Crystal  Space group  System  Method  Volume [Å³ per atom]
tetragonal intermetallic Y2Pd5Cu2Zn  P4/mbm, No. 127  -  r²SCAN  16.5
tetragonal intermetallic Pd2CuIn  P4/mmm, No. 123  -  MACE-MPA-0 (machine-learned potential)  15.8
CuIn0.125B0.875Se2  I-42d, No. 122  random mixed crystal  r²SCAN  17.8
monoclinic magnesium aluminum niobium carbide (MgAl2Nb6C3)  Cc, No. 9  -  r²SCAN+D3(BJ)  14.7
cubic magnesium lutetium nitride (MgLu3N)  Pm-3m, No. 221  -  PET-OMAD-S (machine-learned potential)  20.3
orthorhombic Ti2AsH  Cmcm, No. 63  -  r²SCAN  12.8
Cd3Zn3SeTe5  P3m1  -  PET-MAD-S 1.6 (machine-learned potential)  30.8
monoclinic Y2Co2CAl2  C2/m, No. 12  -  PBEsol  16.2